Computed values

[MACE-MPA-0 (machine-learned potential)] tetragonal Ruddlesden-Popper Hf2O7Sr3 (I4/mmm, No. 139): unit cell volume (Z = 2) = 359.2 Å³, volume per atom = 14.96 Å³
[DFT-PBEsol] CrV4 (R-3m, No. 166): unit cell volume (hexagonal axes) = 187.8 Å³, number of formula units Z = 3, volume per atom = 12.52 Å³
[DFT-r2SCAN] OTi3 (P-31c, No. 163): volume of the conventional unit cell (16 atoms) = 216.0 Å³
[DFT (LDA)] GeMo2 (P4/nmm, No. 129): cell volume V = 90.16 Å³, number of formula units Z = 2
[HISS] Pb4Se3Te (R-3m, No. 166): volume of the conventional unit cell (hexagonal axes) = 727.8 Å³, number of formula units Z = 3, volume per atom = 30.33 Å³
[DFT-PBE] C5MoTa3W (Imm2, No. 44): cell volume (20 atoms) = 218.1 Å³, volume per atom = 10.91 Å³
[DFT-r2SCAN] LiNaS4Ta2 (P-3m1, No. 164): cell volume = 133.2 Å³, number of formula units Z = 1
[DFT-r2SCAN] BaGaSn (P3m1, No. 156): volume of the conventional unit cell = 96.00 Å³, number of atoms in the cell = 3
[DFT-PBEsol] CeGe3Ir (I4mm, No. 107): conventional cell volume = 190.3 Å³, number of formula units Z = 2
[SevenNet-0 (machine-learned potential)] F8NbTl (Amm2, No. 38): volume of the unit cell (Z = 2) = 294.5 Å³
[DFT-PBEsol] MgTaPt2 (P4/mmm): volume of the conventional unit cell = 62.71 Å³, number of formula units Z = 1
[DFT-r2SCAN] AgCuMgZn6 (Cm, No. 8): conventional cell volume = 262.5 Å³, number of atoms in the cell = 18
[DFT (LDA)] TaWS4 (P-6m2): cell volume = 104.5 Å³, number of atoms in the cell = 6
[DFT-r2SCAN] GeMoSi (P3212, No. 153): cell volume V = 127.5 Å³, number of formula units Z = 3, volume per atom = 14.17 Å³
[PET-OMAD-S (machine-learned potential)] Hf3GaN2 (Immm): cell volume V = 168.9 Å³, number of atoms in the cell = 12
[DFT-r2SCAN] N5Ti4V (C2/m, No. 12): cell volume (20 atoms) = 188.0 Å³
[DFT-PBE] CuGaS2 (R3m): unit-cell volume (hexagonal axes, Z = 3) = 214.3 Å³
[PET-MAD-S 1.6 (machine-learned potential)] Au2I3 (R-3c, No. 167): cell volume (hexagonal axes, 30 atoms) = 941.8 Å³, volume per atom = 31.39 Å³
[MS-PBEl] GaPdMn2N (P4/mmm) (remark: not the ground state; doubtful: it relaxed to a cell whose proportions differ from the given one's by over 8%): volume of the unit cell (Z = 1) = 64.76 Å³
[DFT-r2SCAN] BaLu2Ag3 (P4/mmm): volume of the conventional unit cell (6 atoms) = 151.6 Å³, volume per atom = 25.26 Å³
[DFT-r2SCAN] FPb26RbSe26 (Fm-3m, No. 225): unit cell volume (Z = 4) = 6355 Å³
[r2SCAN+rVV10] C15H10Br2O (P-1, No. 2): cell volume V = 641.2 Å³, number of atoms in the cell = 56
[DFT-r2SCAN] AsCuZn (P63mc, No. 186): unit cell volume (Z = 2) = 106.4 Å³, volume per atom = 17.73 Å³
[DFT-r2SCAN] AlB2Cr2 MAB phase: cell volume V (10 atoms) = 93.90 Å³